First-principles data

Compound & Symmetry & Method & Remark & Result \\
\hline
CuTeSeCl & P21/c & r²SCAN+rVV10 & - & formation energy -0.40 eV per atom \\
C11H7ClO3 & P-1 & r²SCAN+rVV10 & - & mean Bader charge (C) 0.29 e; mean Bader charge (H) 0.09 e; mean Bader charge (O) -1.18 e; mean Bader charge (Cl) -0.25 e \\
sillenite Bi12GeO20 (100) with a cubic ZrC (100) overlayer & - & r²SCAN+rVV10 & this method failed a lab check: work of separation & work of separation 1.09 J/m² \\
GaAlMg3S6 & R3m, no. 160 & r²SCAN+D4 & - & mean electron effective mass 0.40 electron masses \\